DFT results

* Sr₃FeGe₂O₉ in P3̄m1, #164: r2SCAN+U energy above hull (E_hull) 73 meV atom⁻¹, DOS at the Fermi level 0.19 per eV per atom, unrenormalized Sommerfeld coefficient γ0 6.8 mJ/(mol K²), density ρ 5.99 g/cm^3
* Re₆P₁₃ in R3̄, #148: DFT (r2SCAN) energy above hull (E_hull) 3 meV atom⁻¹, cohesive energy of the solid 5.14 eV atom⁻¹, DOS at the Fermi level 0.38 per eV per atom, unrenormalized Sommerfeld coefficient γ0 17.1 mJ/(mol K²), density ρ 8.49 g/cm^3, ΔHf (incl. SOC) -0.413 eV atom⁻¹
* Tl₄AgSn₃Br₁₂ in Im3̄m, #229: r2SCAN+rVV10 energy above hull (E_hull) 110 meV atom⁻¹, cohesive energy of the solid 2.79 eV atom⁻¹, DOS at the Fermi level 0.18 per eV per atom, unrenormalized Sommerfeld coefficient γ0 8.2 mJ/(mol K²), density ρ 5.38 g/cm^3, ΔHf (incl. SOC) -0.702 eV atom⁻¹
* HoRhZn in Pnma: DFT (r2SCAN) energy above hull (E_hull) 0.0 meV atom⁻¹, DOS at the Fermi level 0.44 per eV per atom, unrenormalized Sommerfeld coefficient γ0 3.09 mJ/(mol K²), density ρ 10.09 g/cm^3
* Rh₃PdSn₂ in Pmc2₁, #26: DFT (r2SCAN) energy above hull (E_hull) 0.0 meV atom⁻¹, cohesive energy of the solid 4.91 eV atom⁻¹, DOS at the Fermi level 0.50 per eV per atom, unrenormalized Sommerfeld coefficient γ0 7.02 mJ/(mol K²), density ρ 11.31 g/cm^3, ΔHf (incl. SOC) -0.414 eV atom⁻¹
* Rb₆PbF₁₂ in R3̄, #148: DFT (r2SCAN) energy above hull (E_hull) 66 meV atom⁻¹, cohesive energy of the solid 3.37 eV atom⁻¹, DOS at the Fermi level 0.77 per eV per atom, unrenormalized Sommerfeld coefficient γ0 34.4 mJ/(mol K²), density ρ 3.68 g/cm^3, ΔHf (incl. SOC) -2.415 eV atom⁻¹
* Y₅Ir₁₉P₁₂ in P6̄2m, #189: DFT (r2SCAN) energy above hull (E_hull) 18 meV atom⁻¹, cohesive energy of the solid 6.35 eV atom⁻¹, DOS at the Fermi level 0.36 per eV per atom, unrenormalized Sommerfeld coefficient γ0 30.6 mJ/(mol K²), density ρ 13.56 g/cm^3, ΔHf (incl. SOC) -0.861 eV atom⁻¹
* MnFe₃ in Pm3̄n, #223: DFT (r2SCAN) energy above hull (E_hull) 123 meV atom⁻¹, cohesive energy of the solid 4.18 eV atom⁻¹, DOS at the Fermi level 0.35 per eV per atom, unrenormalized Sommerfeld coefficient γ0 3.32 mJ/(mol K²), density ρ 7.56 g/cm^3
* YRu₂Sb₂ in I4/mmm, #139: DFT (r2SCAN) energy above hull (E_hull) 180 meV atom⁻¹, cohesive energy of the solid 4.83 eV atom⁻¹, DOS at the Fermi level 0.44 per eV per atom, unrenormalized Sommerfeld coefficient γ0 5.15 mJ/(mol K²), density ρ 8.47 g/cm^3, ΔHf (incl. SOC) -0.460 eV atom⁻¹
* Co₃PdPt₄ in Cmmm, #65: DFT (r2SCAN) energy above hull (E_hull) 19 meV atom⁻¹, cohesive energy of the solid 5.24 eV atom⁻¹, DOS at the Fermi level 0.63 per eV per atom, unrenormalized Sommerfeld coefficient γ0 11.92 mJ/(mol K²), density ρ 15.84 g/cm^3, ΔHf (incl. SOC) -0.105 eV atom⁻¹
* Cr3VTe8 in P-1: r2SCAN+rVV10 energy above hull (E_hull) 56 meV atom⁻¹, cohesive energy of the solid 3.38 eV atom⁻¹, DOS at the Fermi level 0.40 per eV per atom, unrenormalized Sommerfeld coefficient γ0 11.4 mJ/(mol K²), density ρ 6.38 g/cm^3, ΔHf (incl. SOC) -0.369 eV atom⁻¹
* Sc4AuGa3 in Pmm2: DFT (r2SCAN) energy above hull (E_hull) 17 meV atom⁻¹, cohesive energy of the solid 4.22 eV atom⁻¹, DOS at the Fermi level 0.64 per eV per atom, unrenormalized Sommerfeld coefficient γ0 12.08 mJ/(mol K²), density ρ 6.16 g/cm^3, ΔHf (incl. SOC) -0.724 eV atom⁻¹
* TiTaPt₂ in P4/mmm, #123: DFT (r2SCAN) energy above hull (E_hull) 48 meV atom⁻¹, cohesive energy of the solid 6.80 eV atom⁻¹, DOS at the Fermi level 0.69 per eV per atom, unrenormalized Sommerfeld coefficient γ0 6.52 mJ/(mol K²), density ρ 16.4 g/cm^3, ΔHf (incl. SOC) -0.799 eV atom⁻¹
* Ir₅Pt₄ in I4/mmm, #139: DFT (r2SCAN) energy above hull (E_hull) 82 meV atom⁻¹, cohesive energy of the solid 6.40 eV atom⁻¹, DOS at the Fermi level 1.28 per eV per atom, unrenormalized Sommerfeld coefficient γ0 27.27 mJ/(mol K²), density ρ 21.86 g/cm^3, ΔHf (incl. SOC) 0.085 eV atom⁻¹
* Hf2TiNbN in P4/mmm: DFT (r2SCAN) energy above hull (E_hull) 79 meV atom⁻¹, cohesive energy of the solid 6.51 eV atom⁻¹, DOS at the Fermi level 0.57 per eV per atom, unrenormalized Sommerfeld coefficient γ0 6.75 mJ/(mol K²), density ρ 10.3 g/cm^3, ΔHf (incl. SOC) -0.790 eV atom⁻¹
* Sr₂CaNi₇B₂ in R3̄m, #166: DFT (r2SCAN) energy above hull (E_hull) 22 meV atom⁻¹, cohesive energy of the solid 4.44 eV atom⁻¹, DOS at the Fermi level 0.20 per eV per atom, unrenormalized Sommerfeld coefficient γ0 5.6 mJ/(mol K²), density ρ 6.41 g/cm^3
* Sr₂Zn₄InSi₃ in P4̄m2, #115: DFT (r2SCAN) energy above hull (E_hull) 36 meV atom⁻¹, cohesive energy of the solid 2.93 eV atom⁻¹, DOS at the Fermi level 0.22 per eV per atom, unrenormalized Sommerfeld coefficient γ0 5.1 mJ/(mol K²), density ρ 5.25 g/cm^3
* BaRu₂Ga₂B in P4/mmm, #123: DFT (r2SCAN) energy above hull (E_hull) 0.0 meV atom⁻¹, cohesive energy of the solid 4.89 eV atom⁻¹, DOS at the Fermi level 0.46 per eV per atom, unrenormalized Sommerfeld coefficient γ0 6.48 mJ/(mol K²), density ρ 7.47 g/cm^3
* PdPt₂AgB in P4/mmm, #123: DFT (r2SCAN) energy above hull (E_hull) 75 meV atom⁻¹, cohesive energy of the solid 5.08 eV atom⁻¹, DOS at the Fermi level 0.11 per eV per atom, unrenormalized Sommerfeld coefficient γ0 1.25 mJ/(mol K²), density ρ 14.02 g/cm^3, ΔHf (incl. SOC) -0.150 eV atom⁻¹
* BaSrGe₃ in Cmcm, #63: DFT (r2SCAN) energy above hull (E_hull) 53 meV atom⁻¹, cohesive energy of the solid 3.71 eV atom⁻¹, DOS at the Fermi level 0.56 per eV per atom, unrenormalized Sommerfeld coefficient γ0 6.55 mJ/(mol K²), density ρ 5.12 g/cm^3
* ordered Hf₀.₅Ti₁.₅As in I4mm, #107: DFT (r2SCAN) energy above hull (E_hull) 16 meV atom⁻¹, cohesive energy of the solid 5.31 eV atom⁻¹, DOS at the Fermi level 0.50 per eV per atom, unrenormalized Sommerfeld coefficient γ0 3.51 mJ/(mol K²), density ρ 7.86 g/cm^3, ΔHf (incl. SOC) -0.951 eV atom⁻¹
* PtAu₅ in Cmmm, #65: DFT (r2SCAN) energy above hull (E_hull) 30 meV atom⁻¹, cohesive energy of the solid 3.77 eV atom⁻¹, DOS at the Fermi level 0.30 per eV per atom, unrenormalized Sommerfeld coefficient γ0 4.32 mJ/(mol K²), density ρ 18.92 g/cm^3, ΔHf (incl. SOC) 0.030 eV atom⁻¹
* Sc6RhZn2 in Immm: DFT (r2SCAN) energy above hull (E_hull) 55 meV atom⁻¹, cohesive energy of the solid 4.00 eV atom⁻¹, DOS at the Fermi level 0.73 per eV per atom, unrenormalized Sommerfeld coefficient γ0 15.48 mJ/(mol K²), density ρ 4.57 g/cm^3
* La₃Ti₂O₇ in I4/mmm, #139: DFT (r2SCAN) energy above hull (E_hull) 73 meV atom⁻¹, cohesive energy of the solid 6.82 eV atom⁻¹, DOS at the Fermi level 0.32 per eV per atom, unrenormalized Sommerfeld coefficient γ0 9.1 mJ/(mol K²), density ρ 6.56 g/cm^3